DFT results

Sr2RuGa3 (P63/mmc); r2SCAN+rVV10; unit cell volume: 254.3 Å³; number of atoms in the cell: 12
tetragonal BiCuOTe (P4/nmm); r²SCAN; unit cell volume (8 atoms): 156.4 Å³
Mg2AsN3 (Cmc21); HSE06; unit cell volume (24 atoms): 286.3 Å³; volume per atom: 11.93 Å³
Cu3Pd3S8 (R-3m); r²SCAN; unit cell volume (hexagonal axes, 42 atoms): 726.2 Å³